Simulation summary

DFT (PBE) gives MoTaC2 (space group P-6m2) an enthalpy of formation of -0.2 eV/atom.

DFT (PBEsol) predicts that W3ZrN4 (space group Pm-3m) has an enthalpy of formation of -0.4 eV/atom.

r²SCAN+rVV10 predicts that ordered AgTe2I0.5Cl0.5 (space group C2) has an enthalpy of formation of -0.2 eV/atom.

r²SCAN+rVV10 gives SnPbTe2 (space group P4/nmm) an enthalpy of formation of -0.4 eV/atom.

r²SCAN+rVV10 gives MgK2GeCl6 (space group Fm-3m) an enthalpy of formation of -1.8 eV/atom.

r2SCAN meta-GGA gives ZnBeSi (space group F-43m) an enthalpy of formation of 0.2 eV/atom.

DFT (PBEsol) gives AlLiF4 (space group P21/c) an enthalpy of formation of -3.4 eV/atom.

r²SCAN+rVV10 gives WBeCa2N4 (space group C2) an enthalpy of formation of -1.1 eV/atom.

PET-MAD-S 1.6 (machine-learned potential) gives NbCu3S4 (space group I-42m) an enthalpy of formation of -0.7 eV/atom.

r2SCAN meta-GGA gives Li2ScAl (space group Fm-3m) an enthalpy of formation of -0.2 eV/atom.

r²SCAN+rVV10 predicts that InNaI2 (space group R-3m) has an enthalpy of formation of -1.0 eV/atom.

r2SCAN meta-GGA predicts that PtCsH (space group Cmcm) has an enthalpy of formation of -0.3 eV/atom.

DFT (PBEsol) predicts that monoclinic NaOH has an enthalpy of formation of -1.4 eV/atom. Experiment gives NaOH (rhombic, Cmcm) a formation enthalpy of -425 kJ/mol (298 K).

r2SCAN meta-GGA gives Li5Mn3Sb4 (space group I-42m) an enthalpy of formation of -0.5 eV/atom.

DFT (PBE) gives SnPb3Te4 (space group Pm-3m) an enthalpy of formation of -0.4 eV/atom.

r2SCAN meta-GGA gives Cs3AsO4 (space group I-43m) an enthalpy of formation of -1.7 eV/atom. Experiment gives Cs3AsO4 (phase not stated) a formation enthalpy of -1668.5 kJ/mol (298.15 K).